Simulation summary

With PET-OMAD-S (machine-learned potential), we obtain for WC-type VN (P-6m2) a mean linear thermal expansion coefficient at 300 K of 5.531 10⁻⁶/K, a mean Grüneisen parameter at 300 K of 1.526, a heat capacity at constant pressure at 300 K of 33.68 J/(mol K) and an entropy at 298.15 K of 21.74 J/(mol K). In the lab, VN (Fm-3m) shows a linear thermal expansion coefficient of 8.1 10⁻⁶/K (294 to 1366 K, approximate) and a standard entropy of 37.3 J/(mol K) (298 K). In the lab, VN (rock salt, Fm-3m) shows a heat capacity of 38 J/(mol K).
With r2SCAN meta-GGA, we obtain for TaSr2N3 (C2/c) a vibrational entropy (50 K) of 15.6 J/(mol K), a vibrational entropy (100 K) of 49.8 J/(mol K), a vibrational entropy (200 K) of 110.4 J/(mol K), a vibrational entropy (298 K) of 156.0 J/(mol K), a vibrational entropy (600 K) of 247.8 J/(mol K) and a vibrational entropy (1000 K) of 321.6 J/(mol K).
With r2SCAN meta-GGA, we obtain for CaYSbO (P4/nmm) an energy above hull of 75 meV/atom, a cohesive energy of 5.20 eV/atom, a states at Fermi level of 0.10 per eV per atom, an unenhanced Sommerfeld coefficient of 0.92 mJ/(mol K²), a density of 4.92 g/cm³ and a formation energy with spin-orbit coupling of -2.299 eV/atom.
Calculations on ZnPt2Se3 (P-3m1) with r2SCAN meta-GGA yield an energy above hull of 102 meV/atom, a cohesive energy of 3.85 eV/atom, a states at Fermi level of 0.10 per eV per atom, an unenhanced Sommerfeld coefficient of 1.38 mJ/(mol K²), a density of 9.69 g/cm³ and a formation energy with spin-orbit coupling of -0.428 eV/atom.
With PBEsol+DMFT, we obtain for CuPt4CoRu2 (P4/mmm) (biaxial ε_∥ = -1.5%, (001) plane) an electronic heat capacity coefficient γ of 76.016 mJ/(mol K²).
With r2SCAN meta-GGA, we obtain for NiLa3N (Pnma) an energy above hull of 1 meV/atom, a cohesive energy of 4.99 eV/atom, a states at Fermi level of 0.75 per eV per atom, an unenhanced Sommerfeld coefficient of 8.85 mJ/(mol K²) and a density of 6.86 g/cm³.
Calculations on Bi8Te3 (R-3m) with r²SCAN+rVV10 yield a vibrational entropy (50 K) of 143 J/(mol K), a vibrational entropy (100 K) of 294 J/(mol K), a vibrational entropy (200 K) of 473 J/(mol K), a vibrational entropy (298 K) of 581 J/(mol K), a vibrational entropy (600 K) of 771 J/(mol K) and a vibrational entropy (1000 K) of 911 J/(mol K).
Calculations on Ga2Pt2PdAc (P-3m1) with r2SCAN meta-GGA yield an energy above hull of 0.0 meV/atom, a cohesive energy of 5.10 eV/atom, a states at Fermi level of 0.35 per eV per atom, an unenhanced Sommerfeld coefficient of 4.98 mJ/(mol K²), a density of 12.2 g/cm³ and a formation energy with spin-orbit coupling of -0.974 eV/atom.
Calculations on CoTi2B2 (Cmmm) with r2SCAN meta-GGA yield an energy above hull of 25 meV/atom, a cohesive energy of 6.10 eV/atom, a states at Fermi level of 0.42 per eV per atom, an unenhanced Sommerfeld coefficient of 4.90 mJ/(mol K²) and a density of 5.59 g/cm³.
Calculations on V2NbSb (Ama2) with r2SCAN meta-GGA yield an energy above hull of 48 meV/atom, a cohesive energy of 4.84 eV/atom, a states at Fermi level of 0.40 per eV per atom, an unenhanced Sommerfeld coefficient of 3.80 mJ/(mol K²), a density of 8.17 g/cm³ and a formation energy with spin-orbit coupling of -0.257 eV/atom.
Calculations on ZnIrCa3 (P2_1/c) with r2SCAN meta-GGA yield an energy above hull of 46 meV/atom, a cohesive energy of 3.28 eV/atom, a states at Fermi level of 0.65 per eV per atom, an unenhanced Sommerfeld coefficient of 7.70 mJ/(mol K²), a density of 4.79 g/cm³ and a formation energy with spin-orbit coupling of -0.297 eV/atom.
With r2SCAN meta-GGA, we obtain for α-Fe7Th2 (P6_3/mmc) an energy above hull of 36 meV/atom, a cohesive energy of 4.91 eV/atom, a states at Fermi level of 0.78 per eV per atom, an unenhanced Sommerfeld coefficient of 16.65 mJ/(mol K²), a density of 9.87 g/cm³ and a formation energy with spin-orbit coupling of 0.018 eV/atom.
Calculations on Al2ZnO4 spinel (Fd-3m) with a learned potential, quasi-harmonic to first order, at constant pressure, without any electrons' part, on a structure that the potential relaxed and DFT didn't yield a heat capacity at constant pressure at 300 K by a learned potential of 117.6 J/(mol K). In the lab, Al2ZnO4 (Fd-3m) shows a heat capacity of 124 J/(mol K) (spinel).
With r²SCAN+rVV10, we obtain for Hf0.76Al0.24O1.88 glass (remark: a learned potential made the glass) a vibrational entropy at 300 K of 2.27 k_B per atom and a zero-point energy of 72.4 meV/atom.
Calculations on Tl3MnHf2Se6 (C2/m) with r²SCAN+rVV10 yield an energy above hull of 28 meV/atom, a cohesive energy of 4.37 eV/atom, a states at Fermi level of 0.31 per eV per atom, an unenhanced Sommerfeld coefficient of 8.6 mJ/(mol K²), a density of 8.08 g/cm³ and a formation energy with spin-orbit coupling of -1.000 eV/atom.
With r2SCAN meta-GGA, we obtain for Pr4Si3S12 (R3c) an isochoric heat capacity (50 K) of 112 J/(mol K), an isochoric heat capacity (100 K) of 238 J/(mol K), an isochoric heat capacity (200 K) of 363 J/(mol K), an isochoric heat capacity (298 K) of 414 J/(mol K), an isochoric heat capacity (600 K) of 456 J/(mol K) and an isochoric heat capacity (1000 K) of 467 J/(mol K).
Calculations on Ca2V2O7(O2) (C2/c) with r2SCAN meta-GGA yield an isochoric heat capacity (50 K) of 62 J/(mol K), an isochoric heat capacity (100 K) of 130 J/(mol K), an isochoric heat capacity (200 K) of 205 J/(mol K), an isochoric heat capacity (298 K) of 244 J/(mol K), an isochoric heat capacity (600 K) of 294 J/(mol K) and an isochoric heat capacity (1000 K) of 311 J/(mol K).
With PBEsol+DMFT, we obtain for Sn2IrNiSr (P4/nmm) an electronic heat capacity coefficient γ of 8.125 mJ/(mol K²).
Calculations on PdV6Si (Pm-3) with PET-OMAD-S (machine-learned potential) yield a lowest optical phonon at the zone centre (negative if imaginary) of 162.0 cm⁻¹, a mean linear thermal expansion coefficient at 300 K of 7.647 10⁻⁶/K, a mean Grüneisen parameter at 300 K of 1.554, a heat capacity at constant pressure at 300 K of 182.64 J/(mol K) and an entropy at 298.15 K of 204.48 J/(mol K).
With r2SCAN meta-GGA, we obtain for Sn2Ni9S2 (I-4m2) an energy above hull of 8 meV/atom, a cohesive energy of 4.42 eV/atom, a states at Fermi level of 0.53 per eV per atom, an unenhanced Sommerfeld coefficient of 16.4 mJ/(mol K²), a density of 8.21 g/cm³ and a formation energy with spin-orbit coupling of -0.240 eV/atom. In the lab, Sn2Ni9S2 (tetragonal, I4/mmm) shows a density of 7.992 g/cm³ (173 K, X-ray density).
With DFT (PBEsol), we obtain for AgInSe2O8 (C2/m) a lowest optical phonon at the zone centre (negative if imaginary) of 41.62 cm⁻¹, a mean linear thermal expansion coefficient at 300 K of 18.90 10⁻⁶/K, a mean Grüneisen parameter at 300 K of 0.732, a heat capacity at constant pressure at 300 K of 233.0 J/(mol K) and an entropy at 298.15 K of 298.0 J/(mol K).
Calculations on AlY2Ca (Immm) with r2SCAN meta-GGA yield an energy above hull of 113 meV/atom, a cohesive energy of 3.62 eV/atom, a states at Fermi level of 0.57 per eV per atom, an unenhanced Sommerfeld coefficient of 5.40 mJ/(mol K²) and a density of 3.40 g/cm³.
Calculations on Rh6ScSb4 (P-6m2) with r2SCAN meta-GGA yield an energy above hull of 86 meV/atom, a cohesive energy of 4.82 eV/atom, a states at Fermi level of 0.54 per eV per atom, an unenhanced Sommerfeld coefficient of 14.1 mJ/(mol K²), a density of 9.77 g/cm³ and a formation energy with spin-orbit coupling of -0.554 eV/atom.
Calculations on NH4Te2 (I-42m) with r²SCAN+rVV10 yield an energy above hull of 27 meV/atom, a cohesive energy of 2.95 eV/atom, a states at Fermi level of 0.12 per eV per atom, an unenhanced Sommerfeld coefficient of 2.03 mJ/(mol K²), a density of 3.91 g/cm³ and a formation energy with spin-orbit coupling of -0.216 eV/atom.